First-principles data

We ran r²SCAN on hafnium aluminum silicide (Hf2AlSi) (space group #11) and found that its formation enthalpy is -0.67 eV atom⁻¹.
We ran r2SCAN+rVV10 on ScGeSbTe4 (space group #160) (biaxially strained by +3% in the (0001) plane, cell otherwise fixed) and found that its calculated band gap is 0.32 eV.